Simulation summary

[DFT-r2SCAN] tetragonal barium beryllium nitride BaBe2N2 in I4/mcm, No. 140 (remark: doubtful: two programs disagree under PBEsol): thermal expansion coefficient across the c axis at 300 K = -0.387 10⁻⁶/K